Task: estimate the PBEsol+DMFT result for IrNiMoHg in I4/mmm.
Answer: electronic heat capacity coefficient γ 5.780 mJ/(mol K²)

Q: What does r²SCAN+rVV10, harmonic give for Ca2V2O7 in P-1?
A: The top of the phonon spectrum by r2SCAN is 998 cm⁻¹, the vibrational entropy at 298 K by r2SCAN is 211 J/(mol K), the most imaginary phonon (negative, or 0 if there is none) by r2SCAN is 0 cm⁻¹ and the harmonic heat capacity per volume at 298 K by r2SCAN with dispersion forces is 2.374 MJ/(m³·K).
When it is measured, the standard entropy is 220.5 J/(mol K) (298 K).

Q: What does r2SCAN meta-GGA give for GaRuLa$_4$ in C2/c?
A: The energy above hull is 36 meV/atom, the cohesive energy is 4.53 eV/atom, the states at Fermi level is 0.65 per eV per atom, the unenhanced Sommerfeld coefficient is 9.12 mJ/(mol K²) and the density is 6.71 g/cm³.

Task: estimate the r2SCAN meta-GGA result for RhZn$_2$Na$_3$O$_6$ in C2/m.
Answer: energy above hull 15 meV/atom, cohesive energy 3.85 eV/atom, states at Fermi level 0.19 per eV per atom, unenhanced Sommerfeld coefficient 5.5 mJ/(mol K²) and density 5.16 g/cm³

Task: estimate the r2SCAN meta-GGA result for Cu$_2$Ag$_2$AsO$_6$ in C2/m.
Answer: energy above hull 43 meV/atom, cohesive energy 3.79 eV/atom, states at Fermi level 0.19 per eV per atom, unenhanced Sommerfeld coefficient 4.8 mJ/(mol K²) and density 6.26 g/cm³

Task: estimate the r²SCAN+rVV10 result for Ta$_3$SBr$_7$ in Cm.
Answer: vibrational entropy (50 K) 48 J/(mol K), vibrational entropy (100 K) 143 J/(mol K), vibrational entropy (200 K) 292 J/(mol K), vibrational entropy (298 K) 392 J/(mol K), vibrational entropy (600 K) 578 J/(mol K) and vibrational entropy (1000 K) 716 J/(mol K)

Task: estimate the PBEsol+DMFT result for MgPd2O3 in C2/m (on the lattice of MgNi2O3).
Answer: electronic heat capacity coefficient γ 14.094 mJ/(mol K²)

Q: What does r²SCAN, harmonic give for In$_2$Y$_4$O in I4/mmm?
A: The ratio of the lowest phonon gap's upper edge to its lower (1 if there is no gap) by r2SCAN is 1.49, the zero-point energy by r2SCAN is 27.5 meV per atom and the vibrational entropy at 298 K by r2SCAN is 270.2 J/(mol K).

Q: What does r²SCAN+rVV10 give for ReAg$_3$Br$_8$ in C222?
A: The energy above hull is 19 meV/atom, the cohesive energy is 2.83 eV/atom, the states at Fermi level is 0.41 per eV per atom, the unenhanced Sommerfeld coefficient is 11.6 mJ/(mol K²), the density is 5.69 g/cm³ and the formation energy with spin-orbit coupling is -0.377 eV/atom.

Task: estimate the r²SCAN+U result for ferropseudobrookite (ferrous dititanate) (FeTi2O5).
Answer: vibrational entropy (50 K) 5.6 J/(mol K), vibrational entropy (100 K) 28.8 J/(mol K), vibrational entropy (200 K) 88.0 J/(mol K), vibrational entropy (298 K) 141.6 J/(mol K), vibrational entropy (600 K) 260.0 J/(mol K) and vibrational entropy (1000 K) 356.8 J/(mol K)

Q: What does r2SCAN meta-GGA give for amorphous Co66Fe22B12 (remark: a learned potential made the glass)?
A: The vibrational entropy at 300 K is 3.31 k_B per atom and the zero-point energy is 43.2 meV/atom.

Task: estimate the r²SCAN+rVV10 result for amorphous Al$_2$O$_3$-SiO$_2$-La$_2$O$_3$ (molar ratio 43.1:46.2:10.8) (remark: a learned potential made the glass).
Answer: vibrational entropy at 300 K 1.83 k_B per atom and zero-point energy 90.4 meV/atom

Q: What does r²SCAN+U give for MgFeScO4 in Imma?
A: The vibrational entropy (50 K) is 2.8 J/(mol K), the vibrational entropy (100 K) is 17.5 J/(mol K), the vibrational entropy (200 K) is 64.4 J/(mol K), the vibrational entropy (298 K) is 110.6 J/(mol K), the vibrational entropy (600 K) is 214.9 J/(mol K) and the vibrational entropy (1000 K) is 299.6 J/(mol K).

Q: What does r2SCAN meta-GGA give for GaCu$_2$Pd$_5$ in Pbam?
A: The energy above hull is 5 meV/atom, the cohesive energy is 4.22 eV/atom, the states at Fermi level is 0.25 per eV per atom, the unenhanced Sommerfeld coefficient is 4.80 mJ/(mol K²) and the density is 10.85 g/cm³.

Task: estimate the r2SCAN meta-GGA result for In$_3$RhBa in Cmmm.
Answer: energy above hull 56 meV/atom, cohesive energy 3.48 eV/atom, states at Fermi level 0.43 per eV per atom, unenhanced Sommerfeld coefficient 5.05 mJ/(mol K²) and density 7.46 g/cm³

Q: What does PBEsol+DMFT give for AlCoCaSi$_2$ in I$\bar{4}$m2?
A: The electronic heat capacity coefficient γ is 7.940 mJ/(mol K²).

Q: What does r2SCAN meta-GGA give for V$_3$Nb$_3$B$_4$ in Amm2?
A: The energy above hull is 30 meV/atom, the cohesive energy is 6.56 eV/atom, the states at Fermi level is 0.33 per eV per atom, the unenhanced Sommerfeld coefficient is 7.7 mJ/(mol K²) and the density is 6.98 g/cm³.

Task: estimate the r2SCAN meta-GGA result for ordered Ta$_{0.75}$Nb$_{0.25}$Fe$_2$ in R3m.
Answer: energy above hull 4 meV/atom, cohesive energy 5.70 eV/atom, states at Fermi level 0.99 per eV per atom, unenhanced Sommerfeld coefficient 7.02 mJ/(mol K²), density 11.11 g/cm³ and formation energy with spin-orbit coupling -0.070 eV/atom

Q: What does r²SCAN+rVV10 give for HfSrSb$_2$ in R3m?
A: The energy above hull is 53 meV/atom, the cohesive energy is 4.43 eV/atom, the states at Fermi level is 0.21 per eV per atom, the unenhanced Sommerfeld coefficient is 2.00 mJ/(mol K²), the density is 7.06 g/cm³ and the formation energy with spin-orbit coupling is -0.880 eV/atom.

Task: estimate the a learned potential, quasi-harmonic to first order, at constant pressure, without any electrons' part, on a structure that the potential relaxed and DFT didn't result for GaBeBO$_4$ in R3.
Answer: heat capacity at constant pressure at 300 K by a learned potential 98.0 J/(mol K)

Q: What does PBEsol+DMFT give for molybdenum monocarbide (MoC) in P6$_3$/mmc?
A: The electronic heat capacity coefficient γ is 2.186 mJ/(mol K²).
Experiment gives MoC (phase not stated) a Sommerfeld coefficient of 4.4 mJ/(mol K²) (nearly stoichiometric, composition closest to 1:1).

Task: estimate the r2SCAN meta-GGA result for AlCo$_2$ScY in Imm2.
Answer: energy above hull 60 meV/atom, cohesive energy 4.54 eV/atom, states at Fermi level 0.77 per eV per atom, unenhanced Sommerfeld coefficient 9.15 mJ/(mol K²) and density 5.32 g/cm³

Task: estimate the PBEsol+DMFT result for Ni$_5$Co in C2/m.
Answer: electronic heat capacity coefficient γ 140.10 mJ/(mol K²)

Task: estimate the r²SCAN+rVV10 result for amorphous Se$_{81}$Ge$_9$As$_5$Sb$_5$ (remark: a learned potential made the glass).
Answer: vibrational entropy at 300 K 5.20 k_B per atom and zero-point energy 25.4 meV/atom